Simulation summary

- Sr2Pd3InSn4 [P-4m2]: r2SCAN meta-GGA energy above hull 26 meV/atom, cohesive energy 3.80 eV/atom, states at Fermi level 0.41 per eV per atom, unenhanced Sommerfeld coefficient 9.6 mJ/(mol K²), density 7.43 g/cm³, formation energy with spin-orbit coupling -0.666 eV/atom
- Ru2ZnAl3 [Cmmm], on the lattice of Ru2AuAl3: PBEsol+DMFT electronic heat capacity coefficient γ 5.970 mJ/(mol K²)